Calculated properties

- trigonal Ca₂SnSe₃ (No. 164): r2SCAN+rVV10 minimum Ca–Se interatomic distance 2.96 Å, minimum Sn–Se interatomic distance 3.02 Å
- monoclinic CsRb₃Zn₂Sn₂ (No. 6), Li_Zn, 1 in 8: r2SCAN energy of substitution 0.28 eV